Crystal & Space group & Case & Functional & Remark & Surface energy γ [J/m^2] \\
\hline
barium hafnium oxide BaHf₁₅O₃₁ & No. 1 & (1̄ 1 2) surface & r2SCAN & - & 1.30 \\
orthorhombic MgGeN2 & Pna21 & (010) surface, ending in N over MgGe & r2SCAN & - & 1.87 \\
La-Mg-Pt compound LaMgPt & No. 189 & (213̄0) surface & r2SCAN & - & 1.00 \\
V3W5 & P4/mmm & (110) surface, 6.5 Å film & HISS & doubtful: it includes the strain energy of another functional's geometry & 3.84 \\
Ca-Zn-Pb compound Ca₂Zn₃Pb₆ & No. 63 & (0 1 0) surface & r2SCAN & - & 0.40 \\
Tl2CuVSe4 & Fddd & (012) surface & r2SCAN+rVV10 & - & 0.28 \\
gallium aluminum arsenide GaAl₃As₄ & No. 186 & (202̄3) surface & r2SCAN & - & 0.92 \\
Th-Fe-Co compound ThFe₄Co & No. 187 & (112̄1) surface & r2SCAN & - & 1.99 \\
bridgmanite (MgO₃Si) & - & (0 0 1) surface & r2SCAN & - & 1.09 \\
Zr-Pd-Hg compound Zr₂Pd₉Hg & No. 123 & (0 0 1) surface & r2SCAN & - & 1.20 \\
Ta-Nb-W-Re compound Ta₂NbW₄Re₂ & No. 139 & (1 1 0) surface & r2SCAN & - & 3.37 \\
La-Fe-Al compound LaFe₄Al₈ & No. 1 & (1 1̄ 1) surface & r2SCAN & - & 1.40 \\